| Crystal | Space group | Case | Theory | Remark | Energy of defect formation with the Fermi level at the gap centre [eV] |
|---|---|---|---|---|---|
| Ca₂Sb₂S₅ | P2₁/c | missing S atom (VS), 4e (0.5, 0.01, 0.65), under optimal growth conditions for forming this defect | r²SCAN+rVV10 with HSE06 band edges | further charges may be stable | 1.10 |
| Te | R3̄ | H interstitial (Hᵢ), under the most favorable growth conditions for the defect | r²SCAN+rVV10 with HSE06 band edges | - | 1.45 |
| Sr2TbAlSe5 | Cmc21 | F on Se's site, site 4a at 0 0.5 0.91, in the growth that favours it most | r²SCAN+rVV10 with HSE06 band edges | - | 0.44 |
| WSb₂O₆ | P1̄ | Te incorporated on the Sb sublattice (TeSb), 2i site, fractional coordinates 0.13, 0.57, 0.67, growth regime where this defect forms most readily | r²SCAN with HSE06 band edges | - | -0.26 |
| AgSbF₆ | Ia3̄ | native Sb interstitial (Sbᵢ), under the most favorable growth conditions for the defect | r²SCAN with HSE06 band edges | further charges may be stable | 1.01 |
| Li₃BN₂ | P2₁/c | missing Li atom (VLi), 4e (0.25, 0.51, 0.12), under optimal growth conditions for forming this defect | r²SCAN with HSE06 band edges | further charges may be stable | 0.82 |
| ZnGa₂SiAs₄ | I4̄2m | missing Zn atom (VZn), under the most favorable growth conditions for the defect | r²SCAN with HSE06 band edges | further charges may be stable | 1.03 |
| Ge2SiS4 | P21/c | F on S's site, site 4e at 0.25 0.54 0.41, in the growth that favours it most | r²SCAN+rVV10 with HSE06 band edges | further charges may be stable | 0.88 |
| stillwellite-type BaBPO₅ | - | N incorporated on the O sublattice (NO), Wyckoff position 6c at (0.14, 0.32, 0.96), growth conditions giving the defect its lowest formation energy | r²SCAN with HSE06 band edges | - | 1.03 |
| La₃BeAlS₇ | P6₃ | Si incorporated on the Al sublattice (SiAl), under the most favorable growth conditions for the defect | r²SCAN with HSE06 band edges | further charges may be stable | 1.29 |
| AgInP₂Se₆ | P3̄1c | missing Se atom (VSe), under the most favorable growth conditions for the defect | r²SCAN+rVV10 with HSE06 band edges | further charges may be stable | 0.61 |
| LiMg₄Os₂H₁₃ | P6₃/mmc | Zn incorporated on the Li sublattice (ZnLi), at the chemical potentials of the host's decomposition phases | r²SCAN with HSE06 band edges | - | 1.05 |